Simulation summary

* cubic MgRh₂In (Fm-3m): N12 cell volume V 247.5 Å³, number of formula units Z 4
* rhombohedral Ge₂BiSbSe₆ (R3): LDA unit cell volume (hexagonal axes, 30 atoms) 761.8 Å³, volume per atom 25.39 Å³
* orthorhombic TiMo₂Si₆ (C222): PET-MAD-S 1.6 (machine-learned potential) cell volume (Z = 2) 240.9 Å³
* hexagonal YPdIn (P-62m): HSE volume of the conventional unit cell (Z = 3) 196.3 Å³
* rhombohedral WTi₂VC₄ (R3m): PET-OMAD-S (machine-learned potential) conventional cell volume (hexagonal axes) 232.3 Å³, number of atoms in the cell 24
* Mg4PTe2Br (Pmm2): GGA-PBEsol volume of the conventional unit cell (8 atoms) 247.1 Å³
* α-LaC₂: r2SCAN+SOC volume of the unit cell (Z = 2) 102.8 Å³
* monoclinic MgAl₄GeN₆ (Cm): PET-OMAD-S (machine-learned potential) volume of the unit cell 261.8 Å³, number of formula units Z 2, volume per atom 10.91 Å³
* monoclinic Ca₂Pt₂AlSn₃ (Cm): r²SCAN unit cell volume 351.2 Å³, number of formula units Z 2
* Sc2AlGa2N5 (R3m): PET-OMat-S (machine-learned potential) unit cell volume (hexagonal axes, 30 atoms) 306.6 Å³
* monoclinic RuTaNbO₆ (C2/m): SevenNet-0 (machine-learned potential) cell volume (36 atoms) 424.0 Å³, volume per atom 11.78 Å³
* rhombohedral Pb₅S₂Se₂Te (R3m): r2SCAN+rVV10 volume of the conventional unit cell (hexagonal axes) 863.0 Å³, number of formula units Z 3